W5Se2 (I4/mmm) / r2SCAN+rVV10 / formation energy: 0.1 eV/atom
Ni2CoRhRu (No. 8) / PET-OMat-S (machine-learned potential) / formation energy: 0.1 eV/atom
Cu3AgPd2 (No. 139), ordered, space group I4/mmm, 56% unlike pairs / HSE06 (remark: doubtful: it includes the strain energy of another functional's geometry) / formation energy: -0.2 eV/atom
FeY3Te (No. 11) / r2SCAN+rVV10 / formation energy: -0.6 eV/atom
SrScAgTe3 (P21/m) / WC / formation energy: -1.2 eV/atom
Ni2TbP2 (No. 139) / PBEsol / formation energy: -1.1 eV/atom
ordered In1.5Al0.5NAs (No. 156) / r2SCAN+SOC / formation energy: -0.1 eV/atom
Fe2MnGe3 (No. 65) / LDA / formation energy: -0.2 eV/atom